* Nb3AsN (Cmcm): DFT-r2SCAN Drude plasma frequency 3.71 eV, rms band velocity at the Fermi level 3.97 ×10⁵ m/s, λ × ρ_0 15.2 ×10⁻¹⁶ Ω m², ħω_p,min 3.10 eV, ω_p,max 4.07 eV, ρ_0λ along the best axis 12.0 ×10⁻¹⁶ Ω m²
* Y3Ga2Sn2 (Immm): DFT-r2SCAN Drude plasma frequency 3.24 eV, rms band velocity at the Fermi level 4.19 ×10⁵ m/s, λ × ρ_0 20.5 ×10⁻¹⁶ Ω m², ħω_p,min 2.62 eV, ω_p,max 3.96 eV, ρ_0λ along the best axis 13.9 ×10⁻¹⁶ Ω m²
* CeAuZn (Pnma): DFT-r2SCAN Drude plasma frequency 2.98 eV, rms band velocity at the Fermi level 3.72 ×10⁵ m/s, λ × ρ_0 22.1 ×10⁻¹⁶ Ω m², ħω_p,min 2.78 eV, ω_p,max 3.31 eV, ρ_0λ along the best axis 19.6 ×10⁻¹⁶ Ω m²
* ordered Fe3Ga0.2Al0.8 (P4/mmm): DFT-r2SCAN Drude plasma frequency 3.54 eV, rms band velocity at the Fermi level 3.87 ×10⁵ m/s, λ × ρ_0 17.1 ×10⁻¹⁶ Ω m², ħω_p,min 3.23 eV, ω_p,max 3.68 eV, ρ_0λ along the best axis 15.4 ×10⁻¹⁶ Ω m²